First-principles data

C$_{2}$Hf$_{4}$SbTe (space group No. 187) by PET-OMat-S (machine-learned potential) → formation energy per atom -0.82 eV/atom
BiO$_{4}$Pd$_{2}$ (space group No. 2) by r²SCAN → CIELAB lightness 64, colour parameter a* 0.00, colour coordinate b* 3, CIELAB chroma C* 3